{"formula": "Al₆BaPt", "sg": "P4/mmm", "xc": "PET-MAD-S 1.6 (machine-learned potential)", "cell volume [Å³]": 165.4, "number of formula units Z": 1}
{"formula": "GeO₁₂Si₄Zr", "sg": "C222", "xc": "rigid-ion Morse (force field)", "volume of the conventional unit cell (36 atoms) [Å³]": 583.5, "volume per atom [Å³]": 16.21}
{"formula": "Cd₅ClHOS₄", "sg": "P2₁/m", "xc": "HSE06+D3", "volume of the conventional unit cell [Å³]": 521.5, "number of atoms in the cell": 24, "volume per atom [Å³]": 21.73}
{"formula": "Nb₆TiZr₂", "sg": "Fmmm", "xc": "r2SCAN", "unit cell volume [Å³]": 685.6, "number of atoms in the cell": 36}
{"formula": "TaON (tantalum oxynitride)", "sg": "Pbca", "xc": "r2SCAN", "unit-cell volume [Å³]": 291.4, "number of atoms in the cell": 24}
{"formula": "O₆RbW₂", "sg": "Fd-3m", "xc": "PET-OMat-S (machine-learned potential)", "cell volume V (Z = 8) [Å³]": 1151}
{"formula": "Ca₃Bi₂ (calcium bismuthide)", "sg": "P-3m1", "xc": "HSE06", "remark": "doubtful: it relaxed to a cell whose proportions differ from the given one's by over 8%", "unit-cell volume [Å³]": 179.2, "number of formula units Z": 1, "volume per atom [Å³]": 35.84}
{"formula": "AuIn₂SbTe₂", "sg": "I-4m2", "xc": "HSE06", "cell volume [Å³]": 407.4, "number of atoms in the cell": 12}
{"formula": "ilmenite-type magnesium metastannate", "xc": "rigid-ion Morse (force field)", "conventional cell volume (hexagonal axes, Z = 6) [Å³]": 343.6}
{"formula": "MoW", "sg": "Imma", "xc": "PET-MAD-S 1.6 (machine-learned potential)", "unit cell volume [Å³]": 127.1, "number of formula units Z": 4}
{"formula": "NiSbSi₄TeZr₂", "sg": "I4mm", "xc": "r2SCAN", "unit-cell volume (18 atoms) [Å³]": 325.4, "volume per atom [Å³]": 18.08}
{"formula": "Fe₂NbNi₅", "sg": "I4/mmm", "xc": "PET-OMat-S (machine-learned potential)", "volume of the conventional unit cell [Å³]": 190.0, "number of formula units Z": 2, "volume per atom [Å³]": 11.87}
{"formula": "Cs2SrSnI6", "sg": "Pmn21", "xc": "r2SCAN", "unit-cell volume (20 atoms) [Å³]": 993.6}
{"formula": "InGa3Se4", "sg": "P3m1", "xc": "PBEsol+D3", "unit cell volume [Å³]": 196.9, "number of atoms in the cell": 8}
{"formula": "2H-SSeW", "sg": "P6₃mc", "xc": "GFN1-xTB (tight binding)", "conventional cell volume [Å³]": 106.6, "number of formula units Z": 2}
{"formula": "Ca₂Cl₅Rb", "sg": "C2/m", "xc": "r²SCAN+rVV10", "unit-cell volume [Å³]": 1118, "number of atoms in the cell": 32}